rhombohedral BaHf2SnO6 (R3m) was studied in r²SCAN+rVV10, where its volume of the conventional unit cell (hexagonal axes) equals 432.6 Å³ and its number of atoms in the cell equals 30.
ZrPtS3Se (Pm) was studied in rev-vdW-DF2, where its unit cell volume equals 127.0 Å³, its number of atoms in the cell equals 6 and its volume per atom equals 21.17 Å³.
CrCd3Te4 (P-43m) was studied in MACE-MPA-0 (machine-learned potential), where its volume of the unit cell equals 295.9 Å³, its number of formula units Z equals 1 and its volume per atom equals 36.98 Å³.
ZrV3Co2 (Fmm2) was studied in PET-OMat-S (machine-learned potential), where its volume of the unit cell equals 337.0 Å³ and its number of atoms in the cell equals 24.
tetragonal PtS was studied in GFN1-xTB (tight binding) (remark: doubtful: it relaxed to a cell whose proportions differ from the given one's by over 8%), where its volume of the conventional unit cell equals 74.52 Å³, its number of atoms in the cell equals 4 and its volume per atom equals 18.63 Å³.
rock-salt VC (Fm-3m) was studied in PET-OMAD-S (machine-learned potential), where its cell volume equals 69.76 Å³ and its number of atoms in the cell equals 8.
Within GGA-PBEsol, monoclinic In2Al2NP3 (Cm) is found to have a unit cell volume (16 atoms) of 324.8 Å³.
tetragonal BaFeSn3 (I4mm) was studied in r²SCAN, where its unit cell volume equals 270.5 Å³ and its number of atoms in the cell equals 10.
Within Stillinger-Weber (force field), Zn3STe2 (P3m1) is found to have a volume of the conventional unit cell (12 atoms) of 305.9 Å³.
rhombohedral CdHfO3 (R-3) was studied in MACE-MPA-0 (machine-learned potential), where its volume of the conventional unit cell (hexagonal axes, Z = 6) equals 406.0 Å³.
Within r²SCAN, tetragonal Li2GeSi (P4/mmm) is found to have a volume of the unit cell of 58.52 Å³ and a number of formula units Z of 1.
Within GGA-PBEsol, tetragonal BaAu2In2 (I4/mmm) is found to have a unit cell volume (10 atoms) of 254.0 Å³ and a volume per atom of 25.40 Å³.
Within MACE-MPA-0 (machine-learned potential), monoclinic In3GaTe2Se2 (C2) is found to have a unit-cell volume (16 atoms) of 511.0 Å³.
Within PET-OMAD-S (machine-learned potential), Hf6C3N (C2) is found to have a cell volume V of 289.1 Å³ and a number of formula units Z of 2.
Within GGA-PBEsol, trigonal Fe3Mn6GeSi2 (P-3m1) is found to have a cell volume of 129.3 Å³ and a number of formula units Z of 1.
Fe4AlGeSi3 (P4mm) was studied in r²SCAN, where its cell volume equals 102.6 Å³, its number of atoms in the cell equals 9 and its volume per atom equals 11.40 Å³.
NbIr (P4/mmm) was studied in BLYP, where its unit cell volume (Z = 1) equals 33.52 Å³.
Within HSE, trigonal Mg5HgSe4Te2 (P3m1) is found to have a cell volume V (12 atoms) of 350.0 Å³.
Within rVV10, PbGe2SeTe2 (P3m1) is found to have a cell volume V of 179.2 Å³ and a number of atoms in the cell of 6.
Within r²SCAN+rVV10, K2(NO2)(NO3) (Cm) is found to have a cell volume of 276.3 Å³ and a number of formula units Z of 2.
Within optB86b-vdW, monoclinic Ta3SbS4Cl2 (C2/m) is found to have a cell volume V of 825.2 Å³, a number of atoms in the cell of 40 and a volume per atom of 20.63 Å³.
Within PET-OMAD-S (machine-learned potential), rock salt SrTe is found to have a conventional cell volume of 288.5 Å³, a number of atoms in the cell of 8 and a volume per atom of 36.06 Å³.
orthorhombic BaCuO2 (Cmcm) was studied in r²SCAN, where its unit cell volume (16 atoms) equals 259.2 Å³.
alpha-ZrW2O8 was studied in HSE, where its unit-cell volume (44 atoms) equals 778.4 Å³.